| compound | space group | method | root-mean-square Fermi speed ⟨v_F²⟩^(1/2) [10⁵ m/s] |
|---|---|---|---|
| NiSnSr | P21/c | r²SCAN | 3.80 |